r²SCAN+SOC run on tetragonal Au2In2BiSb (P-4m2) finished: conventional cell volume (Z = 1) = 154.6 Å³
r²SCAN+rVV10 run on tetragonal Zn3SiAs2Te2 (P-4m2) finished: volume of the conventional unit cell = 195.8 Å³, number of formula units Z = 1
MACE-MPA-0 (machine-learned potential) run on Sr2MgGa2As4 (C2/m) finished: unit-cell volume (Z = 2) = 437.8 Å³, volume per atom = 24.32 Å³
DFT-LDA run on monoclinic Sc2AlIn3N6 (C2/m) finished: conventional cell volume = 266.5 Å³, number of atoms in the cell = 24, volume per atom = 11.10 Å³
SOGGA run on orthorhombic GaAl3P3Sb (Amm2) finished: conventional cell volume (16 atoms) = 354.6 Å³
r²SCAN run on cubic PdTl2Br6 (Fm-3m) finished: cell volume V = 1094 Å³, number of atoms in the cell = 36
HSE run on tetragonal Ca5OSe4 (I-4m2) finished: cell volume V (Z = 2) = 597.7 Å³, volume per atom = 29.88 Å³
r²SCAN+rVV10 run on tetragonal Cu3MoAs2 (P-4m2) finished: volume of the unit cell = 86.80 Å³, number of atoms in the cell = 6
GGA-PBEsol run on orthorhombic VGeSi (F222) finished: unit-cell volume = 320.4 Å³, number of formula units Z = 8
r²SCAN run on monoclinic SrMg2Ga2N4 (C2/m) finished: cell volume V = 232.4 Å³, number of atoms in the cell = 18, volume per atom = 12.91 Å³
r²SCAN+rVV10 run on hexagonal silicon arsenide (SiAs) (P63/mmc) finished: unit-cell volume = 181.9 Å³, number of atoms in the cell = 8, volume per atom = 22.74 Å³
optPBE-vdW run on CdMg2ZnS4 (P3m1) finished: conventional cell volume (8 atoms) = 185.6 Å³
r²SCAN run on Zr6FeBi2 (P-62m) finished: unit cell volume = 200.9 Å³, number of formula units Z = 1
r²SCAN+rVV10 run on orthorhombic TaIBr3 (Immm) finished: unit cell volume = 618.4 Å³, number of formula units Z = 4
HSE run on CaAl2La (Fm-3m) finished: cell volume (16 atoms) = 424.0 Å³
rVV10 run on monoclinic CaFe2I6 (C2/m) finished: unit cell volume (Z = 2) = 627.2 Å³, volume per atom = 34.84 Å³